Computed values

Compound, Space group, System, Theory, Remark, Result, observed
w-BN, P63mc, "N_i center, at the chemical potential limit most favorable to the defect", r2SCAN with HSE06 band edges, -, defect formation energy at mid-gap 9.62 eV, -
AgCo2Cu, Pmma, -, DFT-r2SCAN, -, ρ_calc 9.467 g cm⁻³; mean distance to the closest neighbouring atom 2.502 Å, -
S2Zr, P-3m1, -, HSE06+D3, -, magnetic moment per atom 0.00 μB/atom, -
Ca2OTe, P4/nmm, -, r2SCAN+SOC, -, r2SCAN+SOC band gap 2.12 eV, -
CrMoSi4, P4/mmm, -, DFT-r2SCAN, -, partial DOS of Mo 4d states at EF per eV and Mo atom 0.12; partial DOS of Cr 3d states at EF per eV and Cr atom 0.12; partial DOS of Si 3p states at EF per eV and Si atom 0.029, -
HfMgO3, R-3, -, r2SCAN+rVV10, -, volume 11.3 A^3/atom, -
Cl6KPbV, P312, -, r2SCAN+U+rVV10, -, me* 8.40 m_e, -
BaBi2F8, C2/m, "(110) surface plane, top layer F, then BiF", DFT-r2SCAN, -, out-of-plane displacement of outer fluorine atoms (positive away from the slab centre) -0.20 Å, -
Br6CeCsLi2, R-3, -, r2SCAN+U, -, conduction-band density-of-states effective mass 27 m_e; Nc at 300 K 3.5e+21 cm^-3; energy distance to the next-lowest conduction band with the same spin orientation 0.00 eV; exchange splitting between the conduction band minima of the two spin channels 0.84 eV; density-of-states mass md* for holes 22 m_e; effective DOS Nv (T = 300 K) 2.5e+21 cm^-3, -
F6MnSnV, P-31c, -, r2SCAN+U, has imaginary modes; without LO-TO splitting, ω_max(Γ) 468 cm^-1, -
Ir8Na9O24, R-3, -, DFT-r2SCAN, -, maximum local magnetic moment 0.72 μB; μ0M 0.07 T; min(E_non-FM) − EFM -11 meV per magnetic atom, -
Co3Fe2Pt, P-1, -, DFT-r2SCAN, -, shortest Fe–Co bond length 2.49 Å; shortest Co–Pt bond length 2.51 Å, -
YInSeS, P-6m2, -, DFT-HSE06, -, calculated band gap 1.22 eV, -
AuLa, Pnma, -, DFT-r2SCAN, -, reflectivity (450 nm) 42 %; reflectivity (550 nm) 59 %; reflectivity (633 nm) 61 %; reflectivity (650 nm) 61 %, -
CdN2Si, I-42d, -, DFT-r2SCAN, signs depend on the cell's orientation, second-order non-linear optical coefficient d14 3.91 pm/V, -
AlCrMnV, F-43m, -, DFT-r2SCAN, -, ε1 at 633 nm 6.3; imaginary part of the relative permittivity at 633 nm 19, -
BaO6TeV, P-31c, -, DFT-r2SCAN, -, absolute value of the nuclear quadrupole coupling constant of vanadium 13.3 MHz; highest NQR transition frequency for V 2.85 MHz; EFG Vzz (Te) 1.38 ×10²¹ V/m²; asymmetry parameter of the electric field gradient at Te 0.41; EFG Vzz (O) 8.52 ×10²¹ V/m²; asymmetry parameter of the electric field gradient at O 0.30, -
Ir5Si2Y, Immm, -, DFT-r2SCAN, -, absorptive part of the interband relative permittivity at 0.5 eV 67; absorptive part of the interband relative permittivity at 0.75 eV 41; absorptive part of the interband relative permittivity at 1 eV 32; absorptive part of the interband relative permittivity at 1.25 eV 28; absorptive part of the interband relative permittivity at 1.5 eV 26; absorptive part of the interband relative permittivity at 2 eV 21, -
La6Ag5Zn, Immm, -, DFT-r2SCAN, -, maximum ρλ over the transport axes 16.7 ×10⁻¹⁶ Ω m², -
melt-quenched amorphous Cu62Y38, -, -, DFT-r2SCAN, a learned potential made the glass; this method failed its lab check, κ_total at 300 K 5.70 W/m-K; 300 K electronic heat conductivity λe 5.18 W/m-K; vibrational contribution to the thermal conductivity at 300 K 0.52 W/m-K, -
BrCl5MnTl2, I4mm, lattice parameters set to Cs2MnCl5Br values, PBEsol+DMFT, -, largest long-lived d-shell local moment in the paramagnetic state 3.257 μB; largest unscreened (instantaneous) d-shell local moment 3.466 μB, -
MnNi5, Cmmm, -, DFT-PBEsol, -, mean spin polarisation of the phonon-limited current 64 %; largest phonon-limited transport spin polarisation along any direction 72 %; magnitude of the mean phonon-limited current spin polarization 64 %; intrinsic (phonon-limited) resistivity along the easy transport direction at 300 K 4.98 micro-ohm cm, -
GeHfMg2Se6, R3, -, PET-OMAD-S (machine-learned potential), -, volume 23.0 A^3/atom, -
Ba2YCu4O8, Cmmm, -, "r2SCANh, Reuss's bound, as under hydrostatic pressure", -, bulk modulus B0 111 GPa, "bulk modulus = 106 GPa (Birch equation fit to low-pressure data, with B'=39, neutron diffraction under pressure)"
B19 IrW, -, "ε_biax = -2.25% in the (010) plane, all other strains zero", DFT-HSE06, without LO-TO splitting, ω_max(Γ) 218 cm^-1, -
Al2Pd5Y2Zr, P4/mbm, -, DFT-r2SCAN, -, EFG Vzz (Al) -0.42 ×10²¹ V/m²; asymmetry parameter of the electric field gradient at Al 0.63; absolute value of the nuclear quadrupole coupling constant of aluminum 1.49 MHz; highest NQR transition frequency for Al 0.419 MHz, -
CdPSbSn, Cc, Li_Cd center, DFT-HSE06, -, acceptor level (0/1-) above Ev 0.02 eV; acceptor level (0/1-) below Ec 0.57 eV, -
As2EuRu2, I4/mmm, -, r2SCAN+U, -, average on-site plus induced spin moment μs per Eu 6.99 μB, -
B2Co4Nb, Cmmm, -, DFT-r2SCAN, -, volume 9.9 A^3/atom, -
TlNpTiCl6, P-31c, -, r2SCAN+U, -, magnitude of the spin contribution to the neptunium magnetic moment in the presence of SOC 3.57 μB; magnitude of the spin contribution to the titanium magnetic moment in the presence of SOC 1.57 μB, -
AlNi2Sc2, C2/c, -, DFT-r2SCAN, -, bulk modulus B0 114 GPa, -
SrZn2Sb2, P-3m1, V on Zn's site, r2SCAN+rVV10 with HSE06 band edges, further charges may be stable, number of unpaired electrons per defect of charge 0 3, -